With DFT-LDA, we obtain for MgLaYO4 (I4mm) a cell volume V of 171.2 Å³ and a number of atoms in the cell of 14.

With r2SCAN+D3(BJ), we obtain for CO$_2$ (R-3c) a unit cell volume (hexagonal axes, Z = 24) of 972.9 Å³.

Calculations on WSi$_5$C$_6$ (P3m1) with HSE06 hybrid DFT yield a unit cell volume of 128.3 Å³, a number of formula units Z of 1 and a volume per atom of 10.70 Å³.

Calculations on La$_2$Pd$_4$Ga$_3$Si (P-4m2) with SevenNet-0 (machine-learned potential) yield a unit cell volume (10 atoms) of 197.0 Å³ and a volume per atom of 19.70 Å³.

With r2SCAN meta-GGA, we obtain for TiNbC2 (P4/mmm) a unit-cell volume (4 atoms) of 42.98 Å³ and a volume per atom of 10.75 Å³.

With r2SCANh, we obtain for Zn$_7$BeIn$_8$Al$_8$O$_{32}$ (Fmm2) a cell volume (224 atoms) of 2522 Å³.

With HSE06+D3, we obtain for Zr$_2$PtS$_6$ (P-31m) a unit-cell volume of 199.9 Å³, a number of atoms in the cell of 9 and a volume per atom of 22.21 Å³.

Calculations on Zr6Pt7Ga16 (Fm-3m) with r2SCAN meta-GGA yield a volume of the unit cell of 1922 Å³ and a number of atoms in the cell of 116.

With r2SCAN+rVV10, we obtain for Ba$_2$Hf$_3$Se$_8$ (C2/m) a unit cell volume (26 atoms) of 788.3 Å³.

Calculations on Ba$_4$YFe$_3$O$_{12}$ (P-1) with r2SCAN+U yield a conventional cell volume (Z = 1) of 283.4 Å³ and a volume per atom of 14.17 Å³.

Calculations on SnPbC$_2$Si$_{12}$ (R3m) with GGA-PBE yield a conventional cell volume (hexagonal axes) of 924.8 Å³ and a number of formula units Z of 3.

With GGA-PBEsol, we obtain for CrCo$_2$ (P2$_1$/m) a unit-cell volume of 61.29 Å³ and a number of formula units Z of 2.